Simulation summary

We ran r2SCAN meta-GGA on a neutral O monovacancy in Ba2Ta15O32 [R-3] (O-rich growth conditions, 6c site at fractional coordinates (0, 0, 0.24)) and found that its E_f is 6.00 eV.

We ran HSE06 + spin-orbit coupling on CB electrons in Ge5SeS4 [C2/m] and found that its S (900 K, doping 1e+18 cm⁻³) is 55 uV/K, its S (900 K, doping 1e+19 cm⁻³) is -73 uV/K, its S (900 K, doping 1e+20 cm⁻³) is -203 uV/K and its S (900 K, doping 1e+21 cm⁻³) is -89 uV/K.

We ran HSE06 hybrid DFT on AgInGa5 [P4/mmm] (biaxial ε∥ = +1.2%, (110) plane) and found that its cell volume per atom is 20.5 Å³ per atom.

When AlInSbBi [Pmm2] is calculated with r2SCAN meta-GGA, the calculated electronic band gap is 0.00 eV.

We ran r2SCAN meta-GGA on LiNbO2 [R3m] and found that its net magnetic moment μ is 0.00 μ_B/atom.

We ran r²SCAN+rVV10 on the (1 3 0) Ba2ZnSb2 surface [Ibam] (Ba termination above Sb and BaSb) and found that its surface formation energy is 0.57 J/m2.

When Sr2TaN3 [C2/c] is calculated with r2SCAN meta-GGA, the static dielectric constant ε0 is 14.1.

When WS2 [P-6m2] is calculated with r²SCAN+rVV10, the calculated density is 6.93 g/cc, the energy above the convex hull of competing phases is 24 meV/atom and the cohesive energy Ec is 5.74 eV atom⁻¹. Experimentally, WS2 (P63/mmc) has a cohesive energy of 5.71 eV per atom (heats of formation). Experimentally, WS2 (phase not stated) has a density of 7.5 g/cm³ (hexagonal).